KVWCl6 [P3] / r2SCAN+U / mass per unit volume: 3.05 g/cm^3 / E_hull (compound itself excluded from the hull): 18 meV per atom
InAlTe3 [R-3], (0001) surface, 6.5 Å film / PBEsol / ⟨dNN⟩: 2.759 Å / distance between the top and bottom atomic planes of the slab: 3.417 Å / minimum nearest-neighbour distance: 2.743 Å
Li2ZnSn [F-43m] / r2SCAN / ΔEf: -0.4 eV per atom
Ga6PAs5 [Cm], under biaxial strain of -2.25% in the (001) plane / GW (G0W0 from PBE) / computed E_gap: 1.3 eV